According to PET-OMat-S (machine-learned potential), Fe12GaSn (space group P2/m) has a volume of the unit cell (14 atoms) of 171.6 Å³ and a volume per atom of 12.26 Å³.